Computed values

| Compound | Symmetry | Method | Result |
|---|---|---|---|
| Zn3HgSe3Te | P3m1 | r²SCAN | cell volume 205.4 Å³; number of formula units Z 1 |
| CuNi | C2/m | PET-OMat-S (machine-learned potential) | cell volume V (8 atoms) 89.50 Å³ |